{"formula": "TaZn₂LaBa₂O₈", "sg": "P4/mmm", "xc": "HSE06+SOC", "thermopower of the undoped material at 600 K assuming DOS-proportional scattering [uV/K]": -748, "thermopower of the undoped material at 900 K assuming DOS-proportional scattering [uV/K]": -550}